DFT results

C10H6Cu3N16O4 (P21/c)
functional: r²SCAN+rVV10
volume: 11 Å³ per atom

Y5AsP4 (Immm)
functional: r²SCAN
volume: 23 Å³ per atom

ZnHfTeO6 (P312)
functional: r²SCAN
volume: 12 Å³ per atom

tantalum beryllium germanide Ta6BeGe2 (P-62m)
functional: GGA-PBEsol
volume: 16 Å³ per atom

cesium potassium magnesium fluoride Cs3KMg2F9 (P-3m1)
functional: r²SCAN
volume: 17 Å³ per atom

Pb5S4Se (C2/m)
functional: GGA-PBEsol
volume: 26 Å³ per atom

intermetallic NiAgSn2 (P21/m), -3% uniaxial deformation along [010]
functional: GGA-PBEsol
volume: 19 Å³ per atom

intermetallic HfIrIn (P-62m)
functional: r²SCAN
volume: 19 Å³ per atom

actinium neptunium nitride Ac3NpN4 (Pmn21)
functional: r²SCAN
volume: 23 Å³ per atom

In5Sb3As2 (C2)
functional: PET-OMAD-S (machine-learned potential)
volume: 32 Å³ per atom

intermetallic Pd2Hg3 (I4/mmm)
functional: r²SCAN+rVV10
volume: 18 Å³ per atom

titanium copper arsenide Ti2CuAs4 (P-4m2)
functional: GGA-PBEsol
volume: 16 Å³ per atom

intermetallic La7Pt2Ag2 (Imm2)
functional: r²SCAN
volume: 31 Å³ per atom

intermetallic Ba6In5 (Immm)
functional: r²SCAN
volume: 42 Å³ per atom

magnesium niobium oxide MgNb2O5 (Cmcm)
functional: r²SCAN
volume: 12 Å³ per atom

magnesium lead zinc selenide MgPb2Zn2Se5 (I-4m2)
functional: GGA-PBEsol
volume: 29 Å³ per atom